DFT results

crystal & space group & functional & remark & result \\
\hline
CoRhRu & Imm2 & PBE & - & volume of the unit cell 77.18 Å³; number of atoms in the cell 6 \\
Zn5S2Se3 & R-3m & r²SCAN & - & volume of the unit cell (hexagonal axes, 30 atoms) 532.1 Å³ \\
GaHgLa & P6₃/mmc & r²SCAN & - & volume of the unit cell (Z = 2) 153.7 Å³ \\
Ag2ICl & P4/mmm & PBEsol & - & volume of the unit cell 95.16 Å³; number of atoms in the cell 4 \\
lanthanum tetraboride & P4/mbm & SCAN & - & volume of the unit cell (Z = 4) 222.6 Å³ \\
Hf₃NSi₄Zr₂ & R3m & SevenNet-l3i5 (machine-learned potential) & doubtful: it relaxed to a cell whose proportions differ from the given one's by over 8% & volume of the unit cell (hexagonal axes) 525.4 Å³; number of formula units Z 3; volume per atom 17.51 Å³ \\
Mn₂Sn & I4/mmm & HSE06 & doubtful: it relaxed to a cell whose proportions differ from the given one's by over 8% & volume of the unit cell 109.3 Å³; number of atoms in the cell 6 \\
ZnMoO4 & P2/c & vdW-DF3-opt2 & - & volume of the unit cell (Z = 2) 132.0 Å³; volume per atom 11.00 Å³ \\
scandium(III) selenide & R3̄ & r²SCAN & - & volume of the unit cell (hexagonal axes) 1470 Å³; number of formula units Z 12; volume per atom 24.50 Å³ \\
gamma-CuBr & F-43m & PBEsol & - & volume of the unit cell (8 atoms) 174.6 Å³ \\
Zr2Te & P-62m & r²SCAN & - & volume of the unit cell 203.4 Å³; number of atoms in the cell 9 \\
CrRuTaTi & P4mm & MACE-MPA-0 (machine-learned potential) & - & volume of the unit cell (4 atoms) 59.35 Å³; volume per atom 14.84 Å³ \\
AlSnV₄ & Cmmm & r²SCAN & - & volume of the unit cell (Z = 2) 183.7 Å³ \\
HfTi4Se10 & P-3m1 & r²SCAN+rVV10 & - & volume of the unit cell 340.5 Å³; number of atoms in the cell 15 \\
SrNi2GeSi & I4mm & PBEsol & - & volume of the unit cell (10 atoms) 167.0 Å³ \\
Ca₆S₈Sn & Fm3̄m & HSE06 & - & volume of the unit cell 1457 Å³; number of atoms in the cell 60; volume per atom 24.29 Å³ \\
NbP₂Ta & Pmm2 & PBEsol & - & volume of the unit cell (4 atoms) 62.05 Å³ \\
CdO₃SnZn & P4mm & PBE+D3(BJ) & - & volume of the unit cell (Z = 2) 170.9 Å³ \\
α-tungsten(VI) oxide & P4/ncc & PBEsol & - & volume of the unit cell (Z = 4) 217.7 Å³ \\
CsCl-type AuHo & - & PBE & - & volume of the unit cell 46.00 Å³; number of atoms in the cell 2; volume per atom 23.00 Å³ \\
Al₁₂La₂Pt₇ & P6̄ & r²SCAN & - & volume of the unit cell 361.6 Å³; number of formula units Z 1 \\
CsKNa2Te2 & P21/m & r²SCAN & - & volume of the unit cell 455.3 Å³; number of formula units Z 2 \\
FO₃SSb & P2₁/m & r²SCAN & - & volume of the unit cell (12 atoms) 194.6 Å³ \\
TlVS2O8 & C2/m & PET-OMat-S (machine-learned potential) & - & volume of the unit cell (Z = 2) 371.3 Å³ \\
P₄Rh₆Yb & P6̄ & r²SCAN & - & volume of the unit cell (Z = 1) 156.1 Å³ \\
Al3As2Sb & I-4m2 & SevenNet-l3i5 (machine-learned potential) & - & volume of the unit cell (Z = 2) 311.9 Å³ \\
La₆MoO₁₂ & R3̄ & r²SCAN+U & - & volume of the unit cell (hexagonal axes, 57 atoms) 912.0 Å³; volume per atom 16.00 Å³ \\
B₂BeO₄ & Cc & r²SCAN & - & volume of the unit cell (Z = 8) 398.7 Å³; volume per atom 7.120 Å³ \\
AgMnAtO6 & P312 & r²SCAN & - & volume of the unit cell 115.3 Å³; number of atoms in the cell 9 \\
LiCu2F6 & P42/mnm & r²SCAN & - & volume of the unit cell 189.5 Å³; number of formula units Z 2 \\
SiTiZr & P4/nmm & PET-OMAD-S (machine-learned potential) & - & volume of the unit cell (Z = 2) 103.3 Å³ \\
N₂O₂PTa & Cmcm & r²SCAN+rVV10 & - & volume of the unit cell 270.5 Å³; number of formula units Z 4; volume per atom 11.27 Å³ \\